crystal, symmetry, case, functional, result
PdAl, "P2₁3, no. 198", "(110) surface plane, top layer Al, then PdAl", r2SCAN, out-of-plane displacement of outer aluminum atoms (positive away from the slab centre) -0.16 angstrom
rock salt europium(II) sulfide, "Fm-3m, no. 225", "(111) surface plane, top layer half a layer of Eu, then S", r²SCAN+rVV10, out-of-plane displacement of outer europium atoms (positive away from the slab centre) -0.20 angstrom
Nb₃Au₂, "I4/mmm, no. 139", "(001) surface plane, top layer Au, then Nb", r2SCAN, out-of-plane displacement of outer gold atoms (positive away from the slab centre) -0.01 angstrom
TbCo2B2, I4/mmm, "(001) surface, ending in half a plane of Tb over B", r2SCAN, out-of-plane displacement of outer terbium atoms (positive away from the slab centre) -0.32 angstrom
W3Mo, Fm-3m, "(100) surface, ending in half a plane of WMo over 2 W", r2SCAN, out-of-plane displacement of outer tungsten atoms (positive away from the slab centre) -0.27 angstrom; out-of-plane displacement of outer molybdenum atoms (positive away from the slab centre) -0.25 angstrom
MgV₄O₁₀·4H₂O, "P-1, no. 2", "(101) surface plane, top layer OH, then H", r²SCAN+U, out-of-plane displacement of outer hydrogen atoms (positive away from the slab centre) -0.06 angstrom; out-of-plane displacement of outer oxygen atoms (positive away from the slab centre) -0.33 angstrom
AgRuO3, R-3, "(01-12) surface, ending in O over Ru", r2SCAN, out-of-plane displacement of outer oxygen atoms (positive away from the slab centre) 0.58 angstrom
Au₂Al, "Pnma, no. 62", "(001) surface plane, top layer Au, then Au and Al", r2SCAN, out-of-plane displacement of outer gold atoms (positive away from the slab centre) 0.03 angstrom
Ba5P9, Fdd2, "(010) surface, ending in Ba over 2 P", r²SCAN+rVV10, out-of-plane displacement of outer barium atoms (positive away from the slab centre) -0.31 angstrom
PdSn, Pnma, "(100) surface, ending in Sn over Pd", r2SCAN, out-of-plane displacement of outer tin atoms (positive away from the slab centre) -0.08 angstrom
NbIr, "Pmma, no. 51", "(001) surface plane, top layer Ir, then 2 Nb", r2SCAN, out-of-plane displacement of outer iridium atoms (positive away from the slab centre) -0.23 angstrom
TaRuP, Pnma, "(210) surface, ending in P over Ta", r2SCAN, out-of-plane displacement of outer phosphorus atoms (positive away from the slab centre) -0.01 angstrom
AlSiSe3, P-31m, "(10-12) surface, ending in half a plane of Se over half a plane of Se, AlSi, half a plane of Se and 2 Se", r²SCAN+rVV10, out-of-plane displacement of outer selenium atoms (positive away from the slab centre) -0.06 angstrom
MgHfN2, R-3m, "(21-34) surface, ending in MgHfN2 over MgHfN2", r2SCAN, out-of-plane displacement of outer nitrogen atoms (positive away from the slab centre) -0.04 angstrom; out-of-plane displacement of outer hafnium atoms (positive away from the slab centre) -0.10 angstrom; out-of-plane displacement of outer magnesium atoms (positive away from the slab centre) -0.16 angstrom
BaSn₂O₃, "C2/c, no. 15", "(010) surface plane, top layer 2 Sn, then 2 O", r2SCAN, out-of-plane displacement of outer tin atoms (positive away from the slab centre) 0.19 angstrom
BaDy₂NiO₅, "Immm, no. 71", "(011) surface plane, top layer half a layer of Ba, then O", r²SCAN+U, out-of-plane displacement of outer barium atoms (positive away from the slab centre) -0.21 angstrom
HfZrAu₂Ga₂, "P-6m2, no. 187", "(0001) surface plane, top layer half a layer of Zr, then Ga", r2SCAN, out-of-plane displacement of outer zirconium atoms (positive away from the slab centre) -0.46 angstrom
1T-hafnium disulphide, -, "(0001) surface plane, top layer S, then Hf", r²SCAN+rVV10, out-of-plane displacement of outer sulfur atoms (positive away from the slab centre) 0.01 angstrom
barium pyrosulfate (BaS₂O₇), "P-1, no. 2", "(001) surface plane, top layer half a layer of Ba, then 3 O", r2SCAN, out-of-plane displacement of outer barium atoms (positive away from the slab centre) -0.92 angstrom
Zn₂Ti₃O₈, "C2/m, no. 12", "(31-1) surface plane, top layer O, then O and Ti", r2SCAN, out-of-plane displacement of outer oxygen atoms (positive away from the slab centre) 0.01 angstrom
La₈Nb₇O₂₂, "Ccc2, no. 37", "(010) surface plane, top layer NbO₂, then La₂O₂", r2SCAN, out-of-plane displacement of outer niobium atoms (positive away from the slab centre) -0.02 angstrom; out-of-plane displacement of outer oxygen atoms (positive away from the slab centre) 0.10 angstrom
YNb2Al4, I4/mmm, "(101) surface, ending in half a plane of Y over Nb", r2SCAN, out-of-plane displacement of outer yttrium atoms (positive away from the slab centre) -0.27 angstrom
Au₂TiTe₃, "C2/m, no. 12", "(010) surface plane, top layer Au₂TiTe₃, then Au₂TiTe₃", r²SCAN+rVV10, out-of-plane displacement of outer titanium atoms (positive away from the slab centre) -0.61 angstrom
Y₃NbO₇, "P-1, no. 2", "(210) surface plane, top layer 2 O, then O, O, 2 O and O", r2SCAN, out-of-plane displacement of outer oxygen atoms (positive away from the slab centre) 0.08 angstrom
MgSi₁₆O₃₂, "P2/m, no. 10", "(110) surface plane, top layer Si (out of Si₂O₃), then SiO₃ (out of Si₂O₃) and O", r2SCAN, out-of-plane displacement of outer silicon atoms (positive away from the slab centre) 0.17 angstrom
LaYSe₃, "Pnma, no. 62", "(100) surface plane, top layer Se, then Se and La", r²SCAN+rVV10, out-of-plane displacement of outer selenium atoms (positive away from the slab centre) -0.09 angstrom
SrIr₂As₂, "I4/mmm, no. 139", "(101) surface plane, top layer As, then Ir", r2SCAN, out-of-plane displacement of outer arsenic atoms (positive away from the slab centre) 0.10 angstrom
LaNi₂Ge₂, "I4/mmm, no. 139", "(101) surface plane, top layer half a layer of La, then Ni", r2SCAN, out-of-plane displacement of outer lanthanum atoms (positive away from the slab centre) -0.27 angstrom
CdGa2SnAs4, I-42m, "(001) surface, ending in half a plane of Ga over 2 As", r²SCAN+rVV10, out-of-plane displacement of outer gallium atoms (positive away from the slab centre) -1.23 angstrom
GdAu2Si2, I4/mmm, "(103) surface, ending in Au over Si", r2SCAN, out-of-plane displacement of outer gold atoms (positive away from the slab centre) -0.33 angstrom
AsSe2, C2/m, "(310) surface, ending in Se over Se and As", r²SCAN+rVV10, out-of-plane displacement of outer selenium atoms (positive away from the slab centre) 0.03 angstrom
Sr2Mg17, P63/mmc, "(10-10) surface, ending in half a plane of Sr2Mg2 over 2 Mg", r2SCAN, out-of-plane displacement of outer strontium atoms (positive away from the slab centre) -0.24 angstrom; out-of-plane displacement of outer magnesium atoms (positive away from the slab centre) -0.13 angstrom